DFT results

formula; symmetry; theory; remark; result
nickel telluride (Ni₃Te₂); P2₁/m, monoclinic; DFT-r2SCAN; -; "hull distance 13 meV per atom; atomization energy per atom 3.85 eV/atom; Fermi-level density of states 0.74 per eV per atom; unrenormalised electronic heat capacity coefficient 8.70 mJ/(mol K²); ρ 8.27 g/cm3; heat of formation with spin-orbit effects included -0.139 eV/atom"
AcZrAsO₂; Cmcm, orthorhombic; DFT-r2SCAN; -; "hull distance 28 meV per atom; atomization energy per atom 6.48 eV/atom; Fermi-level density of states 0.01 per eV per atom; unrenormalised electronic heat capacity coefficient 0.10 mJ/(mol K²); ρ 7.70 g/cm3; heat of formation with spin-orbit effects included -2.928 eV/atom"
glassy Si₀.₈₃Ca₀.₁₇O₁.₈₃; -; r2SCAN+rVV10; a learned potential made the glass; "lattice vibrational entropy at 300 K 1.83 k_B per atom; zero-point energy per atom 98.7 meV per atom"
Ti₄CuAg intermetallic; P4/mmm, tetragonal; PBEsol+DMFT; -; electronic heat capacity coefficient 10.164 mJ/(mol K²)